Computed values

1. alpha-Al2O3 (R-3c), Ga on Al's site next to Ti on Al's site: DFT-r2SCAN (remark: some electrons of Ga_Al(-2) may be the host's own) pairing energy (Ga_Al′′ + Ti_Al′ → (Ga_Al-Ti_Al)′′′, positive means attraction) -0.41 eV
2. IrAsS4 (C2/m): r2SCAN+rVV10 band gap pressure coefficient -131 meV/GPa, calculated volumetric deformation potential of the energy gap 3.84 eV, calculated slope of the minimum direct gap vs. ln(V/V0) 4.05 eV, bulk modulus 29.3 GPa
3. BaSn5 (P6/mmm, No. 191): DFT-r2SCAN partial DOS of Ba 5d states at EF per eV and Ba atom 0.29, partial DOS of Sn 5s states at EF per eV and Sn atom 0.081, partial DOS of Sn 5p states at EF per eV and Sn atom 0.42
4. Y4GaS3 (I4/mmm, No. 139): DFT-r2SCAN plasma frequency ωp 3.23 eV, rms band velocity at the Fermi level 6.34 ×10⁵ m/s, bulk resistivity × electron mean free path 31.1 ×10⁻¹⁶ Ω m², lowest plasma frequency ωp 3.05 eV, ħω_p (max) 3.31 eV, product of bulk resistivity and mean free path (ρ0λ) along the optimal axis 29.9 ×10⁻¹⁶ Ω m²
5. Mn5Ge3 (P63/mcm, No. 193): DFT-r2SCAN density 7.31 g cm⁻³
6. InB3O6 (Ibam, No. 72): DFT-r2SCAN bulk modulus B0 162 GPa
7. rhombohedral BaCeO3: DFT-r2SCAN (remark: has imaginary modes) most negative vibrational frequency of the lattice -28 cm-1, maximum phonon wavenumber 679 cm-1
8. C15H15NSe2 (P-1, No. 2): r2SCAN+rVV10 effective electron mass at 11° to the a direction 2.0 m_e, conduction-band effective mass at 7° from the c axis 2.8 m_e, effective electron mass at 9° to the b* axis 7.5 m_e